Formula & Space group & Functional & Remark & Result \\
\hline
Ti$_2$VMo$_6$ & C2/m & r2SCAN & - & ΔE$_{hull}$ 28 meV atom⁻¹; cohesive energy 5.43 eV per atom; N(E$_F$) 0.76 per eV per atom; bare electronic specific heat coefficient γ 16.20 mJ/(mol K²); mass density 8.67 g/cc \\
ScTiPd$_4$Al$_2$ & P4/mmm & r2SCAN & - & ΔE$_{hull}$ 0.0 meV atom⁻¹; cohesive energy 4.92 eV per atom; N(E$_F$) 0.53 per eV per atom; bare electronic specific heat coefficient γ 10.00 mJ/(mol K²); mass density 7.69 g/cc \\
BiCu$_3$S$_4$ & Pmn2$_1$ & r2SCAN & - & ΔE$_{hull}$ 39 meV atom⁻¹; cohesive energy 3.51 eV per atom; N(E$_F$) 0.78 per eV per atom; bare electronic specific heat coefficient γ 14.72 mJ/(mol K²); mass density 5.44 g/cc; ΔE$_f$ with SOC -0.258 eV per atom \\
Y$_2$IrPd & Fm-3m & r2SCAN & - & ΔE$_{hull}$ 0.0 meV atom⁻¹; cohesive energy 5.79 eV per atom; N(E$_F$) 0.46 per eV per atom; bare electronic specific heat coefficient γ 4.32 mJ/(mol K²); mass density 9.63 g/cc; ΔE$_f$ with SOC -0.909 eV per atom \\
Pd$_8$Au$_2$S & P-1 & r2SCAN & - & ΔE$_{hull}$ 17 meV atom⁻¹; cohesive energy 4.00 eV per atom; N(E$_F$) 0.50 per eV per atom; bare electronic specific heat coefficient γ 12.9 mJ/(mol K²); mass density 12.28 g/cc; ΔE$_f$ with SOC -0.122 eV per atom \\
Sr$_3$CuFe$_2$O$_8$ & Pmmm & r2SCAN & - & ΔE$_{hull}$ 14 meV atom⁻¹; cohesive energy 5.13 eV per atom; N(E$_F$) 0.14 per eV per atom; bare electronic specific heat coefficient γ 4.5 mJ/(mol K²); mass density 5.61 g/cc \\
Ce4TiO4Te4 & C2/m & r2SCAN & - & ΔE$_{hull}$ 0.0 meV atom⁻¹; cohesive energy 5.86 eV per atom; N(E$_F$) 0.71 per eV per atom; bare electronic specific heat coefficient γ 21.8 mJ/(mol K²); mass density 6.42 g/cc; ΔE$_f$ with SOC -2.698 eV per atom \\
Ca$_2$RhAg$_3$ & R-3m & r2SCAN & - & ΔE$_{hull}$ 28 meV atom⁻¹; cohesive energy 3.33 eV per atom; N(E$_F$) 0.36 per eV per atom; bare electronic specific heat coefficient γ 5.10 mJ/(mol K²); mass density 6.86 g/cc \\
Zr6SnBi & Pm-3 & r2SCAN & - & ΔE$_{hull}$ 41 meV atom⁻¹; cohesive energy 5.29 eV per atom; N(E$_F$) 1.30 per eV per atom; bare electronic specific heat coefficient γ 24.56 mJ/(mol K²); mass density 7.99 g/cc; ΔE$_f$ with SOC -0.316 eV per atom \\
Hf$_5$Co$_2$Pt & I4/mcm & r2SCAN & - & ΔE$_{hull}$ 91 meV atom⁻¹; cohesive energy 6.30 eV per atom; N(E$_F$) 1.11 per eV per atom; bare electronic specific heat coefficient γ 20.88 mJ/(mol K²); mass density 13.91 g/cc; ΔE$_f$ with SOC -0.446 eV per atom \\
Ni$_3$Rh$_2$Te$_8$ & C2/m & r2SCAN & - & ΔE$_{hull}$ 77 meV atom⁻¹; cohesive energy 3.57 eV per atom; N(E$_F$) 0.53 per eV per atom; bare electronic specific heat coefficient γ 16.4 mJ/(mol K²); mass density 8.01 g/cc; ΔE$_f$ with SOC -0.252 eV per atom \\
NiPt$_4$Ag & P4/mmm & r2SCAN & - & ΔE$_{hull}$ 33 meV atom⁻¹; cohesive energy 5.10 eV per atom; N(E$_F$) 0.63 per eV per atom; bare electronic specific heat coefficient γ 8.88 mJ/(mol K²); mass density 17.64 g/cc; ΔE$_f$ with SOC -0.051 eV per atom \\
AgAl$_2$ & P3m1 & r2SCAN & - & ΔE$_{hull}$ 35 meV atom⁻¹; cohesive energy 3.34 eV per atom; N(E$_F$) 0.29 per eV per atom; bare electronic specific heat coefficient γ 2.07 mJ/(mol K²); mass density 5.47 g/cc \\
FeNi$_4$Pt & C2/m & r2SCAN & - & ΔE$_{hull}$ 19 meV atom⁻¹; cohesive energy 4.97 eV per atom; N(E$_F$) 0.59 per eV per atom; bare electronic specific heat coefficient γ 8.28 mJ/(mol K²); mass density 11.55 g/cc; ΔE$_f$ with SOC -0.141 eV per atom \\
YPd$_4$ZnAl$_2$ & R-3m & r2SCAN & - & ΔE$_{hull}$ 68 meV atom⁻¹; cohesive energy 4.46 eV per atom; N(E$_F$) 0.41 per eV per atom; bare electronic specific heat coefficient γ 7.68 mJ/(mol K²); mass density 7.90 g/cc \\
Sr2Rh4BiSb3 & P-4m2 & r2SCAN & - & ΔE$_{hull}$ 28 meV atom⁻¹; cohesive energy 4.23 eV per atom; N(E$_F$) 0.58 per eV per atom; bare electronic specific heat coefficient γ 13.6 mJ/(mol K²); mass density 8.53 g/cc; ΔE$_f$ with SOC -0.686 eV per atom \\
Ta$_2$VFe & P4/mmm & r2SCAN & - & ΔE$_{hull}$ 57 meV atom⁻¹; cohesive energy 6.37 eV per atom; N(E$_F$) 0.73 per eV per atom; bare electronic specific heat coefficient γ 6.88 mJ/(mol K²); mass density 12.99 g/cc; ΔE$_f$ with SOC -0.065 eV per atom \\
LaZrRh$_2$ & P4/mmm & r2SCAN & - & ΔE$_{hull}$ 96 meV atom⁻¹; cohesive energy 5.87 eV per atom; N(E$_F$) 0.71 per eV per atom; bare electronic specific heat coefficient γ 6.68 mJ/(mol K²); mass density 8.99 g/cc \\
Sr$_5$Tl$_3$ & I4/mcm & r2SCAN & - & ΔE$_{hull}$ 17 meV atom⁻¹; cohesive energy 2.32 eV per atom; N(E$_F$) 0.61 per eV per atom; bare electronic specific heat coefficient γ 11.52 mJ/(mol K²); mass density 5.55 g/cc; ΔE$_f$ with SOC -0.472 eV per atom \\
SrAu2Al & Pnma & r2SCAN & - & ΔE$_{hull}$ 0.0 meV atom⁻¹; cohesive energy 3.81 eV per atom; N(E$_F$) 0.39 per eV per atom; bare electronic specific heat coefficient γ 3.68 mJ/(mol K²); mass density 9.16 g/cc; ΔE$_f$ with SOC -0.774 eV per atom \\
SrLaRh2N2 & P-4m2 & r2SCAN & - & ΔE$_{hull}$ 0.0 meV atom⁻¹; cohesive energy 5.22 eV per atom; N(E$_F$) 0.32 per eV per atom; bare electronic specific heat coefficient γ 4.62 mJ/(mol K²); mass density 6.99 g/cc \\
SrRh$_2$GeSi & I4mm & r2SCAN & - & ΔE$_{hull}$ 0.0 meV atom⁻¹; cohesive energy 5.17 eV per atom; N(E$_F$) 0.26 per eV per atom; bare electronic specific heat coefficient γ 3.10 mJ/(mol K²); mass density 7.07 g/cc \\
Nb$_6$CrRu & I4/mmm & r2SCAN & - & ΔE$_{hull}$ 72 meV atom⁻¹; cohesive energy 6.11 eV per atom; N(E$_F$) 0.62 per eV per atom; bare electronic specific heat coefficient γ 11.76 mJ/(mol K²); mass density 8.89 g/cc \\
Ba$_{12}$MgZn$_5$ & Immm & r2SCAN & - & ΔE$_{hull}$ 31 meV atom⁻¹; cohesive energy 1.96 eV per atom; N(E$_F$) 0.73 per eV per atom; bare electronic specific heat coefficient γ 31.0 mJ/(mol K²); mass density 4.06 g/cc \\
Zr2CO & R3m & r2SCAN & - & ΔE$_{hull}$ 85 meV atom⁻¹; cohesive energy 7.37 eV per atom; N(E$_F$) 0.14 per eV per atom; bare electronic specific heat coefficient γ 1.32 mJ/(mol K²); mass density 6.83 g/cc \\
Tm$_2$Ni$_2$Sn & P4/mbm & r2SCAN & 4f levels left out & ΔE$_{hull}$ 18 meV atom⁻¹; N(E$_F$) 0.54 per eV per atom; bare electronic specific heat coefficient γ 6.35 mJ/(mol K²); mass density 10.16 g/cc; ΔE$_f$ with SOC -0.629 eV per atom \\
YIn$_2$Sn$_2$ & Cmcm & r2SCAN & - & ΔE$_{hull}$ 77 meV atom⁻¹; cohesive energy 3.42 eV per atom; N(E$_F$) 0.48 per eV per atom; bare electronic specific heat coefficient γ 5.60 mJ/(mol K²); mass density 7.10 g/cc; ΔE$_f$ with SOC -0.334 eV per atom \\
Ni$_4$Pd$_2$Pt & Cmmm & r2SCAN & - & ΔE$_{hull}$ 81 meV atom⁻¹; cohesive energy 4.62 eV per atom; N(E$_F$) 0.86 per eV per atom; bare electronic specific heat coefficient γ 14.14 mJ/(mol K²); mass density 11.89 g/cc; ΔE$_f$ with SOC 0.024 eV per atom \\
ErMnSn$_2$ & Pbam & r2SCAN & - & ΔE$_{hull}$ 0.0 meV atom⁻¹; N(E$_F$) 0.56 per eV per atom; bare electronic specific heat coefficient γ 5.28 mJ/(mol K²); mass density 8.45 g/cc; total magnetic moment μ$_{tot}$ excluding 4f electrons 3.66 μB per formula unit; ΔE$_f$ with SOC -0.471 eV per atom \\
Ti$_4$AlSiN$_2$ & P-6m2 & r2SCAN & - & ΔE$_{hull}$ 52 meV atom⁻¹; cohesive energy 5.87 eV per atom; N(E$_F$) 0.46 per eV per atom; bare electronic specific heat coefficient γ 8.64 mJ/(mol K²); mass density 4.50 g/cc \\
Y4Pt2In5 & P2/m & r2SCAN & - & ΔE$_{hull}$ 61 meV atom⁻¹; cohesive energy 4.48 eV per atom; N(E$_F$) 0.56 per eV per atom; bare electronic specific heat coefficient γ 14.5 mJ/(mol K²); mass density 8.16 g/cc; ΔE$_f$ with SOC -0.850 eV per atom \\
Fe$_2$Al & C2/m & r2SCAN & - & ΔE$_{hull}$ 52 meV atom⁻¹; cohesive energy 4.48 eV per atom; N(E$_F$) 0.48 per eV per atom; bare electronic specific heat coefficient γ 3.42 mJ/(mol K²); mass density 6.13 g/cc \\